[r²SCAN] Ba1 Mg1 Pt1 (space group Pnma, orthorhombic): permittivity at 633 nm (ε1) = -5.9, permittivity at 633 nm (ε2) = 11